DFT results

With r²SCAN shifted to the HSE06 gap, we obtain for PX-phase PTO a n(E ⊥ c) at 589 nm of 2.36 and a c-axis refractive index at 589 nm of 2.31. Experimentally, PbTiO3 (P4mm) has a refractive index of 2.52 (along c, n_infinity, electronic long-wavelength limit). Experimentally, PbTiO3 (tetragonal, P4mm) has a refractive index of 2.5715 (in the basal plane, 293 K). Calculations on CuMg14CoO16 [Pmmm] with r²SCAN+U shifted to the HSE06 gap yield a refractive index along the a axis at 589 nm of 1.95, a refractive index n along [010] at λ = 589 nm of 1.74 and a c-axis refractive index at 589 nm of 1.70.